First-principles data

Li₅Pt₆P₆ [Im3̄m, no. 229] by a learned potential, Reuss's bound at 300 K, on a structure that the potential relaxed and DFT didn't → MLFF Reuss bound on the bulk modulus at room temperature 96.6 GPa